According to r2SCAN, PbHg2F6 [#71] has a magnetic moment of 0.00 μB per formula unit.